Computed values

r2SCAN+rVV10 predicts that Sc2Co3Ga [P63/mmc] has a total magnetic moment per formula unit of 3.81 μB.

r2SCAN+rVV10 gives HgMgO$_2$ [R$\bar{3}$m] a net moment of 0.00 μB/formula unit.

DFT (PBE) gives rock salt OU a total magnetic moment of 2.0 μB per formula unit.

PBEsol+SOC gives CoPd$_3$ [Cmmm] (remark: another spin order may be lower) a total spin moment per formula unit of 3.01 μB.

HSE06 hybrid DFT gives Lu$_6$MgO$_{12}$Sn [R$\bar{3}$] a net magnetic moment of 0.00 μB per formula unit.

r2SCAN meta-GGA predicts that Fr2CuCl5 [P4/mmm] (remark: another spin order may be lower) has a net moment per formula unit of 1.23 μB.

r2SCAN meta-GGA predicts that Ba3Zn2AlSi3 [P-62m] has a total magnetic moment per formula unit of 0.00 μB.

DFT (PBEsol) predicts that Fe$_2$O$_9$PbSr$_3$ [P$\bar{3}$m1] (remark: doubtful: it relaxed to a cell whose proportions differ from the given one's by over 8%; another spin order may be lower) has a net magnetic moment of 5.95 μB/formula unit.

r2SCAN meta-GGA gives LiRh$_3$Zn$_4$ [I4/mmm] a net moment of 0.00 μB/formula unit.

r2SCAN meta-GGA gives Fe$_3$Mn$_5$ [Cmmm] a total spin moment of 8.84 μB/formula unit.

HSE06 hybrid DFT gives CsMgO$_4$SnTl [P2$_1$] a net magnetic moment of 0.00 μB per formula unit.

r2SCAN+rVV10 gives AsHfLaO$_6$ [P312] a total magnetic moment of 0.00 μB/formula unit.

r2SCAN+rVV10 gives Pr$_2$Pt$_2$Te [R$\bar{3}$m] (remark: 4f moments left out) a magnetic moment per formula unit of 0.00 μB.

r2SCAN meta-GGA gives Sc4SiS2 [Cmmm] a total magnetic moment of 0.00 μB/formula unit.

r2SCAN meta-GGA gives C$_2$HfZr$_3$ [P$\bar{3}$m1] a magnetic moment per formula unit of 0.00 μB.

DFT (PBEsol) gives MoNi$_8$ [I4/mmm] a net moment of 0.00 μB/formula unit.

r2SCAN meta-GGA gives Mg3Mn2N4 [C2/m] a total magnetic moment of 0.00 μB per formula unit.

WC predicts that Mn2CoIn [F-43m] (remark: doubtful; another spin order may be lower) has a magnetic moment of 1.95 μB per formula unit.

r2SCAN+rVV10 gives KS$_8$Sn$_4$ [C2/m] a total spin moment of 0.00 μB per formula unit.

DFT (PBE) predicts that MnFePd3Ni3 [Amm2] (remark: another spin order may be lower) has a total spin moment per formula unit of 9.58 μB.

r2SCAN meta-GGA gives AuSbY [F$\bar{4}$3m] a net moment of 0.00 μB/formula unit.

HSE06+D3 gives Cl$_2$CoSe$_2$ [P2/m] a total magnetic moment per formula unit of 0.2 μB.

r2SCAN+rVV10 predicts that In$_2$S$_4$Zn [P2$_1$/m] has a magnetic moment of 0.00 μB/formula unit.

r2SCAN+U predicts that CrNbO$_4$ [Cmcm] has a net magnetisation per formula unit of 0.00 μ_B.

DFT (PBE) predicts that K4MnZnTe4 [I222] (remark: another spin order may be lower) has a magnetic moment of 5.0 μB/formula unit.

r2SCAN+rVV10 predicts that COS [R3m] has a total magnetic moment of 0.00 μB/formula unit.

r2SCAN meta-GGA gives B$_4$Mn$_2$Ti [Immm] a total spin moment of 4.63 μB/formula unit.

r2SCAN+U predicts that BaCaVO(PO4)2 [P21/c] (remark: the magnetic order is undecided) has a total spin moment of 1.00 μB/formula unit.

r2SCAN meta-GGA gives Nb2Ni3Al [P63/mmc] a net magnetic moment of 2.53 μB/formula unit.

r2SCAN+rVV10 predicts that S$_4$SiZn$_2$ [I$\bar{4}$] has a total spin moment of 0.00 μB/formula unit.

r2SCAN meta-GGA predicts that CaIrSi [Pnma] has a net magnetic moment of 0.00 μB per formula unit.

r2SCAN+SOC predicts that MnN [I4/mmm] has a magnetic moment of 0.00 μB/formula unit.